DFT results

compound  method  interface energy per unit area [J/m^2]
PdAs₂ deposited on 6H-SiC(000-1)  r²SCAN  1.58
Dy deposited on In₂AsP(001)  r²SCAN  -3.53
ScAg4 on 3C-SiC(001)  r²SCAN  1.61
Tb deposited on ZnSe(001)  r²SCAN  -4.19
PtTe2 on 3C-SiC(110)  r²SCAN  1.71
LuSi deposited on c-BN(001)  r²SCAN  3.10
TaB deposited on InGaP₂(001)  r²SCAN  1.51
Sc deposited on Cd₂SeTe(110)  r²SCAN  -1.63
Al deposited on AlAs(001)  r²SCAN  0.97
CaAl₂ deposited on InAlAs₂(001)  r²SCAN  -0.54
Zn deposited on BP(001)  r²SCAN  0.93
Rh on GaP(001)  r²SCAN  -1.00
C₄₉-TiSi₂ deposited on SiGe(100)  r²SCAN  1.55
Zr deposited on ZnS(110)  r²SCAN  -1.47
Y₂In deposited on AlGaN₂(0001)  r²SCAN  0.39
PdZn deposited on 4H-SiC(0001)  r²SCAN  1.78